Calculated properties

Within r2SCAN meta-GGA, Co7 Zr1 [P6̄m2, no. 187] is found to have a unit cell volume (Z = 1) of 94.90 Å³ and a volume per atom of 11.86 Å³.

Within DFT (PBEsol), A15 niobium stannide is found to have a unit-cell volume of 145.2 Å³, a number of atoms in the cell of 8 and a volume per atom of 18.14 Å³.

Within r2SCAN meta-GGA, Fe1 Mg3 O8 Si2 [Pmc2₁, no. 26] is found to have a unit cell volume of 292.4 Å³ and a number of formula units Z of 2.

Within r2SCANh, Ba2 Bi1 Nd1 O6 [C2/m, no. 12] is found to have a cell volume of 331.2 Å³ and a number of atoms in the cell of 20.

WMoS6 [P4mm] was studied in DFT (PBEsol), where its unit cell volume equals 231.2 Å³ and its number of formula units Z equals 1.

PbSn4SeTe4 [I4mm] was studied in r2SCAN meta-GGA, where its cell volume equals 646.4 Å³ and its number of formula units Z equals 2.

CsFe2Bi2 [I4/mmm] was studied in PET-OMat-S (machine-learned potential), where its unit-cell volume equals 270.3 Å³ and its number of atoms in the cell equals 10.

K₂S₃ (potassium trisulfide) [Cmc2₁, no. 36] was studied in r2SCAN+rVV10, where its unit cell volume equals 525.6 Å³, its number of atoms in the cell equals 20 and its volume per atom equals 26.28 Å³.